First-principles data

When ordered Mg0.5Zn0.5Te (P3m1) is calculated with r²SCAN+rVV10, the isochoric molar heat capacity at 50 K is 20.4 J/(mol K), the isochoric molar heat capacity at 100 K is 34.8 J/(mol K), the isochoric molar heat capacity at 200 K is 44.6 J/(mol K), the isochoric molar heat capacity at 298 K is 47.4 J/(mol K), the isochoric molar heat capacity at 600 K is 49.2 J/(mol K) and the isochoric molar heat capacity at 1000 K is 49.6 J/(mol K). When NaI·2H2O (P-1) is calculated with r²SCAN+rVV10, the isochoric molar heat capacity at 50 K is 40.0 J/(mol K), the isochoric molar heat capacity at 100 K is 72.0 J/(mol K), the isochoric molar heat capacity at 200 K is 108.0 J/(mol K), the isochoric molar heat capacity at 298 K is 126.4 J/(mol K), the isochoric molar heat capacity at 600 K is 148.0 J/(mol K) and the isochoric molar heat capacity at 1000 K is 163.2 J/(mol K).